DFT results

Ba6AgAu3 (space group P21/m) / DFT-r2SCAN / computed fundamental gap including spin–orbit effects 0.00 eV
monoclinic Ba2Pt2Sn (space group C2/c, No. 15) / DFT-r2SCAN / volume-specific absorption cross-section σ_abs/V of a small sphere in H₂O (400–700 nm) 21 μm²/μm³ / volume-specific absorption cross-section σ_abs/V of a small sphere in H₂O (700–1350 nm) 5.4 μm²/μm³
orthorhombic YRh2Al10 (space group Cmcm, No. 63) / DFT-r2SCAN / shear elastic modulus 75.7 GPa / Young's modulus E 188 GPa / Poisson ratio 0.24 / calculated density 4.50 g/cm^3 / K 121 GPa / universal anisotropy index A^U 0.03
tetragonal Ce2MgGe2 (space group P4/mbm, No. 127) / DFT-r2SCAN / magnesium electric field gradient (Vzz) -0.24 ×10²¹ V/m² / Mg-site field-gradient asymmetry parameter 0.04 / Mg quadrupolar coupling constant CQ (absolute value) 1.15 MHz / highest NQR transition frequency for Mg 0.346 MHz / germanium electric field gradient (Vzz) -10.1 ×10²¹ V/m² / Ge-site field-gradient asymmetry parameter 0.89
La2NiGa10 (space group I4/mmm) / DFT-r2SCAN / unscreened plasma energy ħω_pl 3.4 eV / r.m.s. band velocity at the Fermi level 0.63 ×10⁶ m/s / density of states at the Fermi level for both spins 0.21 per eV per atom / electron–phonon coupling constant λ 0.27 / electron-phonon coupling parameter for transport 0.29 / phonon energy at which the cumulative transport electron-phonon coupling reaches half its total 12 meV
monoclinic SbNH3F6 (space group C2/c, No. 15) / r2SCAN+rVV10 / DOS effective mass md* of the conduction band 0.98 m_e / CB effective density of states at 300 K 2.4e+19 per cm³ / energy difference between the first and second conduction bands 0.40 eV / effective mass (holes) 25 m_e / effective hole mass for density of states calculations 20 m_e / effective density of states for holes at T = 300 K 2.2e+21 per cm³
monoclinic La6SbTe3S2 (space group C2/m, No. 12), (010) slab, film 19.6 angstroms in thickness / DFT-HSE06 / D(E) averaged from about 0.2 eV below to about 0.2 eV above EF 0.436 states/eV per atom
tetragonal VFeNiPt (space group I-4m2, No. 119) / DFT-r2SCAN / shear elastic modulus 93.3 GPa / Young's modulus E 241 GPa / Poisson ratio 0.29 / calculated density 11.7 g/cm^3 / K 196 GPa / universal anisotropy index A^U 0.89
orthorhombic Ni5PtZn6 (space group Cmmm, No. 65) / DFT-r2SCAN / ρ × λ (worst axis) 14.8 ×10⁻¹⁶ Ω m²
1T-silicon ditelluride, 300 K / r2SCAN+rVV10 / cubic-to-harmonic force ratio in percent at classical thermal displacements 24 / percent of heat-carrying phonon scattering due to four-phonon processes 7 / wave-like tunneling share of κL in percent 1
rhombohedral PbZnF6 (space group R-3, No. 148), valence-band holes / HSE06 + spin-orbit coupling / Seebeck coefficient S at T = 600 K and doping concentration 1e+18 cm⁻³ 813 μV/K / Seebeck coefficient S at T = 600 K and doping concentration 1e+19 cm⁻³ 614 μV/K / Seebeck coefficient S at T = 600 K and doping concentration 1e+20 cm⁻³ 416 μV/K / Seebeck coefficient S at T = 600 K and doping concentration 1e+21 cm⁻³ 217 μV/K
LaFeSi (space group P4/nmm) / DFT-r2SCAN / spin wave (SW) bandwidth WSW 472 meV
tetragonal TiIn (space group P4/mmm, No. 123), at the lattice parameters of MnIn / DFT-r2SCAN / softest optical mode frequency at q = 0 (negative if unstable) 187.7 1/cm
amorphous hafnium zirconium oxynitride (Hf0.79Zr0.21O1.797N0.135) / r2SCAN+rVV10 (remark: a learned potential made the glass; this method failed its lab check; its conductivities tend to be low) / vibrational thermal conductivity at 100 K in the Allen–Feldman model 0.428 W/(m·K) / vibrational thermal conductivity at 150 K in the Allen–Feldman model 0.591 W/(m·K) / vibrational thermal conductivity at 200 K in the Allen–Feldman model 0.714 W/(m·K) / vibrational thermal conductivity at 250 K in the Allen–Feldman model 0.804 W/(m·K) / vibrational thermal conductivity at 400 K in the Allen–Feldman model 0.949 W/(m·K) / vibrational thermal conductivity at 500 K in the Allen–Feldman model 0.993 W/(m·K)
rhombohedral In3GaAsSb3 (space group R3m, No. 160), (11-20) slab, film 11.2 angstroms in thickness / vdW-DF3-opt2 (remark: doubtful: it includes the strain energy of another functional's geometry) / surface energy per unit area 0.50 J m-2
Cmcm CrB(010) on P6422 TaSi2(0001), fit 2 / r2SCAN+rVV10 / ideal work of separation 5.04 J m-2 / shortest interfacial contact distance 2.31 Å / V_CPD 0.0691 eV